tetragonal Sr2Li3Al4Si in P-4m2
functional: HSE
D(E) averaged from about 0.2 eV below to about 0.2 eV above EF: 0.337 states/eV per atom

Pt(111) on trigonal SiO2(10-10), coincidence cell 3
functional: r2SCAN+rVV10
d_min (film–substrate): 1.99 Å